Calculated properties

hexagonal Ni2In in P6_3/mmc, hexagonal by DFT-r2SCAN -> bulk modulus B 155 GPa
Cu3Sn4O12 in Im-3, cubic by DFT-r2SCAN (remark: In frozen waves, with the same functional and other k-points, the mode nearest to the one at 72i cm⁻¹ lies at 93, so that frequency is doubtful) -> bulk modulus B 204 GPa